Calculated properties

formula; space group; case; method; ω at 50% κph accumulation (100 nm grains) [cm^-1]; ω at 90% κph accumulation (100 nm grains) [cm^-1]
Nowotny–Juza ZnLiN; -; T = 300 K; r2SCAN meta-GGA; 134; 214
barium zirconium titanium oxide (Ba3Zr2TiO9); P-3m1, #164; T = 300 K; r2SCAN meta-GGA; 150; 281
beryllium oxide (BeO); P42/mnm, #136; T = 300 K; r2SCAN meta-GGA; 334; 530
Ba5Sb2O2; P4/mmm, #123; T = 300 K; r²SCAN+rVV10; 45; 187
cadmium zinc tin arsenide (CdZnSn2As4); I-4, #82; T = 600 K; r²SCAN+rVV10; 42; 104
AlCuTeS; Cc, #9; T = 300 K; r2SCAN meta-GGA; 46; 95
Cr3Cu2GeS8; R-3m, #166; T = 300 K; r2SCAN meta-GGA; 72; 161
scandium indium sulfide (ScInS3); Cmc21, #36; T = 300 K; r²SCAN+rVV10; 64; 141
ScWN3; P21/m; at 300 K; r2SCAN meta-GGA; 101; 306
FeGeB2O6; P-1, #2; T = 600 K; r²SCAN+U; 126; 338
CdSb2O6; P-31m, #162; T = 300 K; r2SCAN meta-GGA; 87; 308
Y2TeSe2; Immm, #71; T = 600 K; r²SCAN+rVV10; 69; 153